Calculated properties

[r2SCAN with spin–orbit coupling] Cu2C3N3H3I2 (space group #36), mobile electrons (remark: The undoped crystal's own electrons and holes change the coefficient by 10 μV/K or more up to 10¹⁹ per cm³ at 900 K, and the second set's often at heavier doping and lower temperature too. Those values, of which some even have their sign reversed, hang on the gap, and on giving electrons and holes the same relaxation time. r2SCAN usually makes a gap too narrow. HSE06 gives these bands a gap of 2.00 eV): Seebeck coefficient at 900 K (doping 1e+18 per cm³) = 125 μV/K, Seebeck coefficient at 900 K (doping 1e+19 per cm³) = -492 μV/K, Seebeck coefficient at 900 K (doping 1e+20 per cm³) = -367 μV/K, Seebeck coefficient at 900 K (doping 1e+21 per cm³) = -170 μV/K
[HSE06 with spin–orbit coupling] CaLaAgF6 (space group #143), holes (remark: The holes are so heavy that they may hop rather than move in bands, which the calculation assumes): Seebeck coefficient at 900 K (doping 1e+18 per cm³) = 843 μV/K, Seebeck coefficient at 900 K (doping 1e+19 per cm³) = 645 μV/K, Seebeck coefficient at 900 K (doping 1e+20 per cm³) = 446 μV/K, Seebeck coefficient at 900 K (doping 1e+21 per cm³) = 247 μV/K
[r2SCAN with spin–orbit coupling] cubic perovskite cesium strontium fluoride, mobile electrons: Seebeck coefficient at 900 K (doping 1e+18 per cm³) = -539 μV/K, Seebeck coefficient at 900 K (doping 1e+19 per cm³) = -343 μV/K, Seebeck coefficient at 900 K (doping 1e+20 per cm³) = -160 μV/K
[HSE06 with spin–orbit coupling] Ga(SO4)F (space group #15), holes: Seebeck coefficient at 900 K (doping 1e+18 per cm³) = 795 μV/K, Seebeck coefficient at 900 K (doping 1e+19 per cm³) = 597 μV/K, Seebeck coefficient at 900 K (doping 1e+20 per cm³) = 400 μV/K, Seebeck coefficient at 900 K (doping 1e+21 per cm³) = 212 μV/K
[HSE06 with spin–orbit coupling] Sr2Sb2O7 (space group Imma), electrons: Seebeck coefficient at 900 K (doping 1e+18 per cm³) = -495 μV/K, Seebeck coefficient at 900 K (doping 1e+19 per cm³) = -300 μV/K, Seebeck coefficient at 900 K (doping 1e+20 per cm³) = -126 μV/K
[r2SCAN with spin–orbit coupling] Ba2MgAsP (space group Cmc21), electrons: Seebeck coefficient at 900 K (doping 1e+18 per cm³) = -580 μV/K, Seebeck coefficient at 900 K (doping 1e+19 per cm³) = -384 μV/K, Seebeck coefficient at 900 K (doping 1e+20 per cm³) = -205 μV/K, Seebeck coefficient at 900 K (doping 1e+21 per cm³) = -96 μV/K
[HSE06 with spin–orbit coupling] valentinite (antimony trioxide), mobile electrons: Seebeck coefficient at 900 K (doping 1e+18 per cm³) = -620 μV/K, Seebeck coefficient at 900 K (doping 1e+19 per cm³) = -422 μV/K, Seebeck coefficient at 900 K (doping 1e+20 per cm³) = -234 μV/K, Seebeck coefficient at 900 K (doping 1e+21 per cm³) = -94 μV/K
[r2SCAN with spin–orbit coupling] Ga2TeSe2 (space group I41md), electrons: Seebeck coefficient at 900 K (doping 1e+18 per cm³) = -672 μV/K, Seebeck coefficient at 900 K (doping 1e+19 per cm³) = -474 μV/K, Seebeck coefficient at 900 K (doping 1e+20 per cm³) = -280 μV/K, Seebeck coefficient at 900 K (doping 1e+21 per cm³) = -107 μV/K